Computed values

According to rev-vdW-DF2, orthorhombic HfSb (space group Cmcm, No. 63) has a unit-cell volume (24 atoms) of 545.8 Å³. At the HSE06 hybrid DFT level, monoclinic In₂AlGaN₃Sb (space group Pm, No. 6) shows a unit cell volume (8 atoms) of 134.3 Å³ and a volume per atom of 16.79 Å³. According to DFT-LDA, GaSb has a conventional cell volume of 220.9 Å³ and a number of formula units Z of 4. According to DFT (PBEsol), monoclinic La₂MgTiO₆ (space group P2₁/m, No. 11) has a volume of the conventional unit cell (Z = 2) of 242.2 Å³ and a volume per atom of 12.11 Å³. At the r2SCAN meta-GGA level, Ca2ZnGa2Si (space group P-6m2) shows a unit cell volume of 131.6 Å³ and a number of atoms in the cell of 6. At the r2SCAN+rVV10 level, tetragonal Co₄Ga₃Ge (space group P4/mmm, No. 123) shows a unit-cell volume of 92.76 Å³ and a number of formula units Z of 1. According to HSE06+D3, GeI3 (space group R-3) has a cell volume (hexagonal axes) of 1119 Å³ and a number of atoms in the cell of 24. According to r2SCAN meta-GGA, tetragonal Zn₃GaO₄ (space group I4̄2m, No. 121) has a unit cell volume (Z = 2) of 194.0 Å³ and a volume per atom of 12.12 Å³. At the r2SCAN meta-GGA level, Zr4Co3RuSi4 (space group P-1) shows a volume of the conventional unit cell (Z = 1) of 180.5 Å³. At the vdW-DF3-opt2 level, monoclinic Cd₂Si₂P₃As (space group C2, No. 5) shows a volume of the unit cell of 351.2 Å³ and a number of formula units Z of 2. According to r2SCAN meta-GGA, Li2CdTiO4 (space group I-4m2) has a unit-cell volume (Z = 2) of 173.0 Å³. According to TM, rhombohedral Ti₂V₃Pd (space group R3̄m, No. 166) has a unit cell volume (hexagonal axes) of 268.4 Å³ and a number of atoms in the cell of 18.